Computed values

DD-RSH-CAM gives a Cd-on-Te antisite defect (Cd_Te) in ordered Mg0.75Cd0.25Te (P-43m, No. 215) (remark: further charges may be stable) a (0/-1) CTL above the VBM of 2.73 eV and a (0/-1) CTL below the CBM of 0.61 eV.
r²SCAN predicts that Tb4Si2O7S3 (I41/amd, No. 141) has an electron DOS effective mass of 1.8 m₀, a CB effective density of states at 300 K of 5.9e+19 per cm³, a splitting between the lowest and second-lowest conduction bands of 0.19 eV, a hole eff. mass of 5.0 m₀, a hole DOS mass m_dh of 3.5 m₀ and a N_V (300 K) of 1.6e+20 per cm³.
r²SCAN + spin-orbit coupling gives electrons in CaGeF6 (R-3) a Seebeck coefficient at 900 K and a carrier concentration of 1e+18 cm⁻³ of -588 uV/K, a Seebeck coefficient at 900 K and a carrier concentration of 1e+19 cm⁻³ of -390 uV/K, a Seebeck coefficient at 900 K and a carrier concentration of 1e+20 cm⁻³ of -201 uV/K and a Seebeck coefficient at 900 K and a carrier concentration of 1e+21 cm⁻³ of -62 uV/K.
GGA-PBEsol gives ordered Cs0.5Rb0.5LiHgTe2 (Cmm2, No. 35) an isotropic aggregate V_P of 2.113 km s⁻¹, a polycrystalline transverse sound velocity of 1.118 km s⁻¹ and a θ_D from elastic constants of 114.7 K.